## SnTeSe4 in C2/m, #12
r2SCAN+rVV10 shifted to the HSE06 gap results
real part of the refractive index at 589 nm with the electric field 21° off the a axis: 4.04
refractive index at 589 nm at 11° to the c axis: 3.97
refractive index for 589 nm light polarised parallel to the b-axis: 4.16

## SrCa4Co2N4 in P4/ncc, #130
r2SCAN shifted to the HSE06 gap results
index of refraction at 589 nm for light polarized perpendicular to the c-axis: 3.14
refractive index nc at 589 nm: 2.90